First-principles data

Calculations on MgIrO4 (Pnc2) with r2SCAN yield an arithmetic mean of the phonon frequencies of 401 cm^-1, a Debye temperature from the mean phonon frequency of 770 K, a largest phonon band gap of 65 cm^-1, a vibrational zero-point energy of 74.6 meV per atom and a gravimetric heat capacity at constant volume (298 K) of 0.387 kJ/(kg K). Calculations on wurtzite CdSe (P63mc) (-2.25% uniaxial strain along [11-20], other dimensions held) with WC yield a calculated Eg^dir of 0.632 eV. In experiments on unstrained CdSe (hexagonal, P63mc), the band gap is 1.8 eV. With r2SCAN, we obtain for BaGeB2Se6 (#1) (remark: signs depend on the cell's orientation) a piezoelectric charge constant (d21) of 0.6 pC/N, a piezoelectric charge constant (d22) of -0.1 pC/N, a piezoelectric charge constant (d23) of -0.5 pC/N, a piezoelectric charge constant (d24) of 15.7 pC/N, a piezoelectric charge constant (d25) of -0.1 pC/N and a piezoelectric charge constant (d26) of -25.1 pC/N. With r2SCAN, we obtain for SiS2 (#33) a √⟨u²⟩ per Cartesian component for Si at 298 K of 0.092 angstrom and a √⟨u²⟩ per Cartesian component for S at 298 K of 0.111 angstrom.